Task: estimate the HSE06 result for Rb3NiO2 in P42/mnm.
Answer: electronic permittivity 3.19, refractive index 1.79, birefringence 0.032, reflectance below the gap 0.079 and electronic polarisability 14.1 Å³ per formula unit

Q: What does r2SCAN give for Ca3Ir4Ge4 in No. 217?
A: The plasma energy is 2.1 eV, the root mean square Fermi speed is 0.21 ×10⁶ m/s, the states of both spins at Fermi level is 0.75 per eV per atom, the electron phonon coupling lambda is 0.79, the transport electron phonon coupling is 0.84 and the phonon energy below which half of the transport coupling lies is 14 meV.